First-principles data

- strontium lutetium selenide SrLu2Se4 (Pnma): r2SCAN+rVV10 hole mass along the a-axis 0.30 m0, hole effective mass along the c axis 1.2 m0, b-axis hole mass mh,b 2.0 m0
- gallium chloride GaCl3 (C2/m): r2SCAN+rVV10 b-axis hole mass mh,b 1.8 m0, mh at 4° to [001] 8.3 m0, valence-band hole effective mass at an angle of 4° to the reciprocal axis a* 15 m0
- potassium manganese aluminum hydride KMnAlH6 (P-6m2): r2SCAN meta-GGA mh* (ab plane) 2.6 m0, hole effective mass along the c axis 30 m0
- NaGe2VO6 (C2/c): r2SCAN+U mh* at 5° from [10−1] 16 m0, b-axis hole mass mh,b 27 m0, mh* at 28° from [101] 31 m0
- lanthanum palladium nitride La2PdN2 (I4/mmm): r2SCAN meta-GGA mh* (ab plane) 0.99 m0, hole effective mass along the c axis 0.20 m0
- C18H12F4I2N2 (P-1): r2SCAN+rVV10 hole eff. mass (5° from a) 1.4 m0, hole effective mass mh* at 3° from [010] 16 m0
- potassium aluminum fluoride K2AlF5 (P4/mmm): r2SCAN meta-GGA mh* (ab plane) 5.5 m0
- C4H2N2O4 (P2_12_12_1): r2SCAN+rVV10 hole effective mass along the c axis 3.4 m0, hole mass along the a-axis 5.8 m0, b-axis hole mass mh,b 8.1 m0
- strontium indium phosphide SrIn2P2 (P2_1/m): r2SCAN+rVV10 mh* at 8° from [10−1] 0.41 m0, mh* at 23° from [101] 1.0 m0, b-axis hole mass mh,b 1.1 m0
- Na3Tm2BiS6 (C2/m): r2SCAN meta-GGA hole mass along the a-axis 0.93 m0, b-axis hole mass mh,b 1.2 m0, hole effective mass perpendicular to the ab plane 7.3 m0
- lithium thallium manganese bromide Li2TlMnBr6 (R-3): r2SCAN+U+rVV10 mh* (ab plane) 3.3 m0
- gold phosphide Au2P7 (C2/m): r2SCAN meta-GGA hole eff. mass (9° from a) 0.30 m0, effective mass of holes at 9° to the ab-plane normal 0.42 m0, b-axis hole mass mh,b 1.0 m0
- AgBi2NbO6 (P21/c): r2SCAN meta-GGA b-axis hole mass mh,b 0.93 m0, hole eff. mass (9° from a) 1.0 m0, effective mass of holes at 9° to the ab-plane normal 1.9 m0
- C16H17ClO6 (C2): r2SCAN+rVV10 b-axis hole mass mh,b 17 m0
- layered LiCoO2 (R-3m): r2SCAN+U mh* (ab plane) 3.3 m0, hole effective mass along the c axis 3.9 m0
- scandium plutonium bromide ScPuBr4 (P-1): r2SCAN+rVV10 mh at 2° to [001] 2.2 m0, hole eff. mass (4° from a) 26 m0